First-principles data

At the DFT (PBE) level, orthorhombic ordered Si0.5Ge0.5C7 in Imm2 shows a unit cell volume of 227.9 Å³ and a number of atoms in the cell of 32. At the GFN1-xTB (tight binding) level, monoclinic Al3BAs4 in Cm shows a unit cell volume (16 atoms) of 309.3 Å³ and a volume per atom of 19.33 Å³. According to r2SCAN+D3(BJ), Be2RuH6 in Fm-3m has a unit cell volume of 215.7 Å³ and a number of formula units Z of 4. According to r2SCAN meta-GGA, orthorhombic Pb2Sn4CdHgTe8 in Fmmm has a unit cell volume of 2041 Å³ and a number of formula units Z of 4. At the DFT (PBEsol) level, orthorhombic KYCoO3 in Imm2 shows a unit cell volume of 151.9 Å³ and a number of formula units Z of 2. According to TM, tetragonal SrCoZnGa2 in P4/mmm has a unit cell volume of 96.39 Å³ and a number of atoms in the cell of 5. According to PET-OMat-S (machine-learned potential), MnFe2 in Fmmm has a unit cell volume of 134.8 Å³ and a number of formula units Z of 4. According to r2SCAN meta-GGA, monoclinic LiNpF5 in C2/c has a unit cell volume of 471.0 Å³ and a number of formula units Z of 4. At the r2SCAN meta-GGA level, rhombohedral dibismuth tritelluride shows a unit cell volume (hexagonal axes, 15 atoms) of 548.2 Å³. At the DFT (PBEsol) level, cubic trivanadium silicide in Fm-3m shows a unit cell volume of 201.5 Å³, a number of formula units Z of 4 and a volume per atom of 12.59 Å³. At the SevenNet-l3i5 (machine-learned potential) level, tetragonal CaOsPtSi2 in I-4m2 shows a unit cell volume (10 atoms) of 173.4 Å³. According to DFT (PBEsol), rhombohedral RbBiTe2 in R-3m has a unit cell volume (hexagonal axes) of 451.8 Å³ and a number of formula units Z of 3. At the DFT (PBE) level, orthorhombic diniobium pentoxide in Cmmm shows a unit cell volume (Z = 2) of 197.0 Å³ and a volume per atom of 14.07 Å³. According to r2SCAN+rVV10, monoclinic HoErNCl3 in C2/m has a unit cell volume (24 atoms) of 517.7 Å³ and a volume per atom of 21.57 Å³. At the DFT (PBEsol) level, Ni3PdAl4Pb4 in P-43m shows a unit cell volume (12 atoms) of 226.7 Å³. At the GFN1-xTB (tight binding) level, trigonal Al2PAs in P3m1 shows a unit cell volume of 85.79 Å³ and a number of formula units Z of 1. At the DFT-LDA level, ThSi2-type yttrium disilicide in I41/amd shows a unit cell volume (Z = 4) of 219.2 Å³ and a volume per atom of 18.27 Å³. At the r2SCAN meta-GGA level, rhombohedral Ga3AlBAs5 in R3m shows a unit cell volume (hexagonal axes) of 630.5 Å³ and a number of atoms in the cell of 30. At the r2SCAN meta-GGA level, Cr3Si-type V3Pt shows a unit cell volume (Z = 2) of 110.2 Å³ and a volume per atom of 13.78 Å³. According to DFT (PBE), rhombohedral YAl4N5 in R-3m has a unit cell volume (hexagonal axes) of 292.5 Å³, a number of formula units Z of 3 and a volume per atom of 9.749 Å³. According to DFT (PBE), cubic InAlO3 in Pm-3m has a unit cell volume (5 atoms) of 51.15 Å³ and a volume per atom of 10.23 Å³. According to r2SCAN meta-GGA, monoclinic Cd5S2SeTe2 in Cm has a unit cell volume (20 atoms) of 594.0 Å³. At the HSE06 hybrid DFT level, trigonal Mg4Cd4S7Se in P3m1 shows a unit cell volume (16 atoms) of 392.5 Å³. According to r2SCAN meta-GGA, tetragonal V2FeB2H in P4/mbm has a unit cell volume (12 atoms) of 96.96 Å³. At the r2SCAN meta-GGA level, orthorhombic ScSe2 in Pnnm shows a unit cell volume of 293.6 Å³ and a number of atoms in the cell of 12. At the DFT (PBE) level, CsGaS2-mC16 in C2/c shows a unit cell volume of 530.2 Å³, a number of atoms in the cell of 16 and a volume per atom of 33.14 Å³. At the r2SCAN+rVV10 level, Mg2CdS3 in Cmc21 shows a unit cell volume (Z = 4) of 557.3 Å³. At the SevenNet-l3i5 (machine-learned potential) level, Sr2HfBiO6 in R3 shows a unit cell volume (hexagonal axes) of 453.2 Å³ and a number of formula units Z of 3. According to r2SCAN+rVV10, In4Al4Se3S5 in Pm has a unit cell volume of 401.4 Å³ and a number of formula units Z of 1. According to GFN1-xTB (tight binding), GaAl3P3Sb in P3m1 has a unit cell volume of 179.8 Å³, a number of formula units Z of 1 and a volume per atom of 22.47 Å³. According to HSEsol, tetragonal Cu2BeSiTe4 in I-4 has a unit cell volume of 390.4 Å³ and a number of formula units Z of 2. According to DFT (PBE), SiO2 in P6222 has a unit cell volume (Z = 3) of 128.0 Å³.